Within HSE, Cu2In(001) (Cmcm) (t_film = 6.4 Å) (remark: doubtful: it includes the strain energy of another functional's geometry) is found to have a specific surface energy of 0.90 J/m^2. Ba5TaSb3O15 (P3m1) (in the Sr5TaSb3O15 lattice) was studied in HSE, where its computed lowest direct bandgap equals 2.916 eV. Within r²SCAN+U+rVV10, Fe2PdCl8 (C2/m) is found to have a net spin moment of 0.00 Bohr magnetons per atom. Within r²SCAN+rVV10, CsPrCdTe3 (Cmcm) is found to have an avg. Bader charge (Cs) of 0.79 e, an avg. Bader charge (Pr) of 1.78 e, an avg. Bader charge (Cd) of 0.48 e and an avg. Bader charge (Te) of -1.02 e. A (001) surface slab of cerous sulfide (t ≈ 8 Å, outermost S atoms replaced with Se) was studied in GGA-PBEsol, where its DOS within ~0.2 eV of E_F equals 2.919 states/eV per atom, its spin polarisation in the vicinity of the Fermi level equals 92.26 % and its maximum local spin moment equals 0.873 Bohr magnetons. Al2Si2O7 (P-1) was studied in HSE, where its computed minimum vertical gap between the valence and conduction bands equals 7.28 eV. HfZrFeCo (F-43m) was studied in r²SCAN, where its saturation magnetization equals 0.23 T and its spin polarisation at the Fermi level equals 41 %. Within r²SCAN shifted to the HSE06 gap, dilithium metasilicate (Cmc2_1) is found to have a long-wavelength refractive index of 1.58, an ion-clamped dielectric constant of 2.49, an optical constant n at 589 nm of 1.59, a static electronic birefringence of 0.010, a refractive-index anisotropy at 589 nm of 0.010 and an Abbe number (ν_d) of 78. In experiments on it, the refractive index is 1.584 (at 589 nm, least principal value). Within r²SCAN, La2Mg4FeCu (Amm2) (remark: metallic, and in good metals electrons carry most of the heat) is found to have a bulk/shear modulus ratio of 1.88, a longitudinal sound velocity v_L of 4.24 km s⁻¹, a transverse sound velocity of 2.37 km s⁻¹, a Debye velocity of 2.63 km s⁻¹, a Debye temperature T_D of 274 K and a minimum lattice thermal conductivity of 0.61 W/m-K. SrNi2V2O8 (R-3) was studied in r²SCAN+U shifted to the HSE06 gap, where its ordinary-ray index of refraction at a wavelength of 589 nm equals 2.17 and its RI at 589 nm (along c) equals 2.19. Within HSE, a Cu_Pd center in Pd2B (Pnnm) (sublattice concentration 1/16) is found to have a DOS within ~0.4 eV of E_F of 0.211 states/eV per atom. Within r²SCAN, Ca2TiO4 (Fddd) (at a temperature of 300 K) is found to have a Λ_median of heat-carrying phonons of 21 nm, a median velocity of the phonons responsible for heat conduction of 3.5 km s⁻¹ and a median τ of heat-carrying phonons of 5.2 ps.